Simulation summary

r²SCAN with HSE06 band edges predicts that barium substituting for cesium in Cs<sub>2</sub>ZrF<sub>6</sub> [P-3m1] (remark: further charges may be stable) has a zero-phonon line (ZPL) for hole capture at q = 0 of 7.11 eV, a reorganization energy for hole capture by the q = 0 defect of 1.59 eV, a mean phonon energy of the q → q + 1 hole-capture transition with q = 0 of 48 meV, a lower bound on the Huang–Rhys factor S for hole capture in charge state 0 of 33.1, a classical hole capture barrier from the configuration coordinate diagram (initial charge 0) of 4.79 eV and an E<sub>em</sub> (radiative h⁺ capture, initial charge 0) of 5.52 eV. HISS gives Hf<sub>2</sub>N [Pnnm] a calculated band-gap energy of 0.00 eV. hybrid DFT (HSE06) gives monoclinic RbK2PaS4 [P2/m] a calculated minimum direct band gap of 2.95 eV, a calculated band gap with SOC of 2.52 eV and a calculated smallest direct gap including spin–orbit coupling (SOC) of 2.74 eV. r²SCAN+U gives Ra2Cu2VF12 [P-1] an enthalpy of formation of -3.07 eV atom⁻¹. DFT (r2SCAN) predicts that NaUPd<sub>6</sub> [P4/mmm] has a total DOS at the Fermi energy calculated with SOC of 0.70 per eV per atom. DFT (r2SCAN) gives tetragonal YTh2MnC3 [P4/mmm] a mean atomic volume of 18.2 Å³/atom. HSE06+D3(BJ) predicts that HfTiSe<sub>2</sub>Te<sub>2</sub> [Pm] has a calculated band-gap energy of 0.00 eV. hybrid DFT (HSE06) gives Ca4GeP4 [P42/nmc] a calculated band-gap energy of 0.80 eV.